## BaPdS2 (110) (Cmcm) contacted by LaRu2 (111) (Fd-3m)
r2SCAN+rVV10 with HSE06 band edges results
remark: this method failed a lab check: a barrier's change between two metals on one substrate
Schottky barrier to the conduction band: 0.30 eV
Schottky barrier to the valence band: 0.90 eV

## single-layer PtTe2/TiTe2 interface
r2SCAN+rVV10 with HSE06 band edges results
remark: this method failed a lab check: a barrier's change between two contacts, against spectra
Schottky barrier to the conduction band: 0.829 eV
Schottky barrier to the valence band: -0.178 eV

## PtSn2 deposited on N-terminated diamond (110)
r2SCAN with HSE06 band edges results
remark: this method failed its lab check
Schottky barrier to the conduction band: 1.75 eV
Schottky barrier to the valence band: 3.54 eV

## amorphous Hf2Y2O7 on 4H-SiC
r2SCAN with hybrid band edges results
remark: a learned potential made the glass; this method failed a lab check: barrier for electrons
conduction band offset (Hf2Y2O7 relative to 4H-SiC): 0.522 eV

## PdSi on Si(110)
r2SCAN with HSE06 band edges results
Schottky barrier to the conduction band: 0.639 eV
Schottky barrier to the valence band: 0.480 eV

## Mg-terminated KMgF3 (001) (cubic perovskite type)/RuAl (110) interface
r2SCAN+rVV10 with HSE06 band edges results
Schottky barrier to the conduction band: 4.55 eV

## Ag3AsSe3 (11-20) (R3c) contacted by Cu (110) (Fm-3m)
r2SCAN+rVV10 with HSE06 band edges results
remark: this method failed a lab check: a barrier's change between two metals on one substrate
Schottky barrier to the conduction band: 0.644 eV
Schottky barrier to the valence band: 0.702 eV

## BN (110) (F-43m) contacted by MnPt (110) (P4/mmm)
r2SCAN+rVV10 with HSE06 band edges results
remark: this method failed a lab check: a barrier's change between two metals on one substrate
Schottky barrier to the conduction band: 3.23 eV
Schottky barrier to the valence band: 2.56 eV

## Mg2Sn (110) (Fm-3m) contacted by TaTe4 (110) (P4/mcc)
r2SCAN+rVV10 with HSE06 band edges results
remark: this method failed a lab check: a barrier's change between two metals on one substrate
Schottky barrier to the conduction band: 0.28 eV
Schottky barrier to the valence band: -0.24 eV

## Nb6C5 deposited on 6H-SiC (000-1)
r2SCAN with HSE06 band edges results
remark: this method failed its lab check
Schottky barrier to the conduction band: 0.37 eV
Schottky barrier to the valence band: 2.54 eV

## RuO2 deposited on ZnS (110)
r2SCAN with HSE06 band edges results
remark: this method failed a lab check: a barrier's change between two contacts on one III–V crystal; this method failed a lab check: a barrier's change between two nitrides or other such compounds on Si or Ge
Schottky barrier to the conduction band: 1.97 eV
Schottky barrier to the valence band: 1.39 eV

## Ru(0001) on HfGeO4(001) (scheelite structure)
r2SCAN+rVV10 with HSE06 band edges results
Schottky barrier to the conduction band: 2.07 eV

## Cmc21 MoP2(010) on Pmn21 AgCu2PS4(110)
r2SCAN+rVV10 with HSE06 band edges results
remark: this method failed a lab check: a barrier's change between two metals on one substrate
Schottky barrier to the conduction band: 1.67 eV
Schottky barrier to the valence band: 0.823 eV

## InP (110) (F-43m) contacted by AuSn (10-11) (P6_3/mmc)
r2SCAN+rVV10 with HSE06 band edges results
remark: this method failed a lab check: a barrier's change between two metals on one substrate
Schottky barrier to the conduction band: 0.46 eV
Schottky barrier to the valence band: 0.92 eV

## P63/mmc Ti2InN(0001) on I4/mmm Nd2O2Te(103)
r2SCAN+rVV10 with HSE06 band edges results
remark: this method failed a lab check: a barrier's change between two metals on one substrate; 4f levels left out
Schottky barrier to the conduction band: 0.139 eV
Schottky barrier to the valence band: 2.03 eV

## HgCdO2 (010) (C2/m) contacted by Au (110) (Fm-3m), lattice match 3
r2SCAN+rVV10 with HSE06 band edges results
remark: this method failed a lab check: a barrier's change between two metals on one substrate
Schottky barrier to the conduction band: 0.258 eV
Schottky barrier to the valence band: 1.59 eV

## Mg deposited on InAs (110)
r2SCAN with HSE06 band edges results
remark: this method failed a lab check: a barrier's change between two contacts on one III–V crystal; this method failed a lab check: a barrier's change between two nitrides or other such compounds on Si or Ge
Schottky barrier to the conduction band: -0.692 eV
Schottky barrier to the valence band: 0.941 eV

## BaCu2S2 (100) (Pnma) contacted by TmMg (100) (Pm-3m)
r2SCAN+rVV10 with HSE06 band edges results
remark: this method failed a lab check: a barrier's change between two metals on one substrate; 4f levels left out
Schottky barrier to the conduction band: 0.612 eV
Schottky barrier to the valence band: 1.42 eV

## Ni3Ge deposited on ZnO (0001)
r2SCAN with HSE06 band edges results
remark: this method failed its lab check
Schottky barrier to the conduction band: 0.01 eV
Schottky barrier to the valence band: 2.49 eV

## substitutional Sn at the Al(001)/Ge(001) interface, on the Ge site, 2D concentration of 1.55×10¹⁴ atoms per cm²
r2SCAN results
remark: an idealized interface; this method failed its lab check
electron Schottky barrier height: 0.15 eV
hole barrier height: 0.20 eV

## MoSi2 deposited on Ga2AsP (110)
r2SCAN with HSE06 band edges results
remark: this method failed a lab check: a barrier's change between two contacts on one III–V crystal; this method failed a lab check: a barrier's change between two nitrides or other such compounds on Si or Ge
Schottky barrier to the conduction band: 1.13 eV
Schottky barrier to the valence band: 0.68 eV

## Pm-3m LaSn3(100) on Pnma GeS(001)
r2SCAN+rVV10 with HSE06 band edges results
remark: this method failed a lab check: a barrier's change between two metals on one substrate
Schottky barrier to the conduction band: 0.80 eV
Schottky barrier to the valence band: 0.89 eV

## P4/mmm TiAl(001) on P-1 HfZrO4(101) [baddeleyite (-101)]
r2SCAN+rVV10 with HSE06 band edges results
remark: this method failed a lab check: a barrier's change between two metals on one substrate
Schottky barrier to the conduction band: 0.65 eV
Schottky barrier to the valence band: 4.72 eV

## La2Zr2O7 (110) (Fd-3m) contacted by LaMg3 (110) (Fm-3m)
r2SCAN+rVV10 with HSE06 band edges results
remark: this method failed a lab check: a barrier's change between two metals on one substrate
Schottky barrier to the conduction band: 1.09 eV
Schottky barrier to the valence band: 4.46 eV

## Ru2Si deposited on Si (110), with Ga segregated at the interface
r2SCAN with HSE06 band edges results
remark: this method failed its lab check
Schottky barrier to the conduction band: 0.66 eV
Schottky barrier to the valence band: 0.46 eV

## P63/mmc Er(0001) on Fm-3m Cs2SnCl6(111)
r2SCAN+rVV10 with HSE06 band edges results
remark: this method failed a lab check: a barrier's change between two metals on one substrate; 4f levels left out
Schottky barrier to the conduction band: -0.416 eV
Schottky barrier to the valence band: 4.34 eV

## CoAsS (100) (Pca2_1) contacted by Cu (100) (Fm-3m), lattice match 4
r2SCAN+rVV10 with HSE06 band edges results
remark: this method failed a lab check: a barrier's change between two metals on one substrate
Schottky barrier to the conduction band: 0.787 eV
Schottky barrier to the valence band: 0.998 eV

## NaMgF3 (101) (Pnma) contacted by ZrN (100) (Fm-3m)
r2SCAN+rVV10 with HSE06 band edges results
remark: this method failed a lab check: a barrier's change between two metals on one substrate
Schottky barrier to the conduction band: 2.02 eV
Schottky barrier to the valence band: 7.58 eV

## In2Ge2O7 (110) (C2/m) contacted by Pt (110) (Fm-3m)
r2SCAN+rVV10 with HSE06 band edges results
remark: this method failed a lab check: a barrier's change between two metals on one substrate
Schottky barrier to the conduction band: 0.59 eV
Schottky barrier to the valence band: 3.29 eV

## Sr3Sn2O7 (100) (Cmcm) contacted by HfIr3 (110) (Pm-3m), lattice match 2
r2SCAN+rVV10 with HSE06 band edges results
remark: this method failed a lab check: a barrier's change between two metals on one substrate
Schottky barrier to the conduction band: 0.599 eV
Schottky barrier to the valence band: 3.53 eV

## ZnTe (110) (F-43m) contacted by Hf3Te2 (001) (I4/mmm)
r2SCAN+rVV10 with HSE06 band edges results
remark: this method failed a lab check: a barrier's change between two metals on one substrate
Schottky barrier to the conduction band: 0.77 eV
Schottky barrier to the valence band: 1.26 eV

## Mo deposited on AlSb (001)
r2SCAN with HSE06 band edges results
remark: this method failed a lab check: a barrier's change between two contacts on one III–V crystal; this method failed a lab check: a barrier's change between two nitrides or other such compounds on Si or Ge
Schottky barrier to the conduction band: 1.04 eV
Schottky barrier to the valence band: 0.529 eV